First-principles data

r2SCAN+rVV10 gives Au2Bi2Ce3Sb (P63/mmc) a unit cell volume of 464.3 Å³ and a number of formula units Z of 2.
DFT (PBEsol) gives Ba3As2Si2 (Immm) a unit cell volume (Z = 2) of 406.6 Å³.